Calculated properties

Ca3Al3SbSi2O14 [P321] by DFT-r2SCAN => vibrational entropy (50 K) 21 J/(mol K), vibrational entropy (100 K) 87 J/(mol K), vibrational entropy (200 K) 242 J/(mol K), vibrational entropy (298 K) 380 J/(mol K), vibrational entropy (600 K) 699 J/(mol K), vibrational entropy (1000 K) 971 J/(mol K)
BaSc2S4 [Pnma] by DFT-r2SCAN => vibrational entropy (50 K) 14.7 J/(mol K), vibrational entropy (100 K) 58.1 J/(mol K), vibrational entropy (200 K) 142.1 J/(mol K), vibrational entropy (298 K) 203.0 J/(mol K), vibrational entropy (600 K) 319.2 J/(mol K), vibrational entropy (1000 K) 407.4 J/(mol K)
sulvanite-type Cu3TaS4 by DFT-r2SCAN => vibrational entropy (50 K) 29.6 J/(mol K), vibrational entropy (100 K) 84.8 J/(mol K), vibrational entropy (200 K) 180.0 J/(mol K), vibrational entropy (298 K) 248.8 J/(mol K), vibrational entropy (600 K) 380.8 J/(mol K), vibrational entropy (1000 K) 481.6 J/(mol K)
AgScSeS [Cm] by DFT-r2SCAN => vibrational entropy (50 K) 23.6 J/(mol K), vibrational entropy (100 K) 58.4 J/(mol K), vibrational entropy (200 K) 112.8 J/(mol K), vibrational entropy (298 K) 149.2 J/(mol K), vibrational entropy (600 K) 216.8 J/(mol K), vibrational entropy (1000 K) 267.2 J/(mol K)
Sc2SeS2 [Immm] by DFT-r2SCAN => vibrational entropy (50 K) 12.5 J/(mol K), vibrational entropy (100 K) 43.0 J/(mol K), vibrational entropy (200 K) 102.5 J/(mol K), vibrational entropy (298 K) 145.5 J/(mol K), vibrational entropy (600 K) 228.5 J/(mol K), vibrational entropy (1000 K) 291.5 J/(mol K)
SrSn4 [Cmcm] by DFT-r2SCAN => vibrational entropy (50 K) 55.0 J/(mol K), vibrational entropy (100 K) 121.5 J/(mol K), vibrational entropy (200 K) 202.0 J/(mol K), vibrational entropy (298 K) 251.0 J/(mol K), vibrational entropy (600 K) 337.5 J/(mol K), vibrational entropy (1000 K) 401.0 J/(mol K)
wurtzite-derived Zn3MoN4 by DFT-r2SCAN => vibrational entropy (50 K) 9.6 J/(mol K), vibrational entropy (100 K) 41.6 J/(mol K), vibrational entropy (200 K) 105.6 J/(mol K), vibrational entropy (298 K) 160.0 J/(mol K), vibrational entropy (600 K) 277.6 J/(mol K), vibrational entropy (1000 K) 374.4 J/(mol K)
WAl5 [P6322] by DFT-r2SCAN => vibrational entropy (50 K) 4.8 J/(mol K), vibrational entropy (100 K) 28.8 J/(mol K), vibrational entropy (200 K) 88.8 J/(mol K), vibrational entropy (298 K) 137.4 J/(mol K), vibrational entropy (600 K) 234.6 J/(mol K), vibrational entropy (1000 K) 309.6 J/(mol K)
ordered SrTe0.25S0.75 [R-3m] by r2SCAN+rVV10 => vibrational entropy (50 K) 8.0 J/(mol K), vibrational entropy (100 K) 26.2 J/(mol K), vibrational entropy (200 K) 54.4 J/(mol K), vibrational entropy (298 K) 73.0 J/(mol K), vibrational entropy (600 K) 107.0 J/(mol K), vibrational entropy (1000 K) 132.4 J/(mol K)
C14 CaMg2 by DFT-r2SCAN => vibrational entropy (50 K) 7.5 J/(mol K), vibrational entropy (100 K) 31.5 J/(mol K), vibrational entropy (200 K) 72.6 J/(mol K), vibrational entropy (298 K) 100.2 J/(mol K), vibrational entropy (600 K) 151.2 J/(mol K), vibrational entropy (1000 K) 189.0 J/(mol K) [experiment: standard entropy 102.6 J/(mol K) (hexagonal, 298 K)]
cubic Rb2GeF6 by DFT-r2SCAN => vibrational entropy (50 K) 45.0 J/(mol K), vibrational entropy (100 K) 107.1 J/(mol K), vibrational entropy (200 K) 202.5 J/(mol K), vibrational entropy (298 K) 273.6 J/(mol K), vibrational entropy (600 K) 415.8 J/(mol K), vibrational entropy (1000 K) 527.4 J/(mol K)
SrCu(SO4)2 [P-1] by DFT-r2SCAN => vibrational entropy (50 K) 20 J/(mol K), vibrational entropy (100 K) 70 J/(mol K), vibrational entropy (200 K) 158 J/(mol K), vibrational entropy (298 K) 229 J/(mol K), vibrational entropy (600 K) 391 J/(mol K), vibrational entropy (1000 K) 529 J/(mol K)